tetragonal NbVCo2Sb2 [I-42d] | PBE | magnetic moment 2.00 μB/formula unit
monoclinic RbAuI2Br2 [P21/c] | r²SCAN+rVV10 | magnetic moment 0.00 μB/formula unit